C15 CaAl₂
functional: r²SCAN
ħω_p (r²SCAN): 6.01 eV
300 K resistivity of 8-nm-wide square nanowires calculated with the r²SCAN functional: 27.1 micro-ohm cm
Ziman resistivity ρe-ph at T = 77 K (r²SCAN): 1.00 micro-ohm cm
Drude momentum relaxation time at T = 300 K calculated with r²SCAN: 13.4 fs
r2SCAN relative temperature coefficient of the electron-phonon resistivity, d(ln ρ)/dT, at 300 K: 0.389 % per K
ρ_max/ρ_min over crystal directions in r2SCAN: 1.00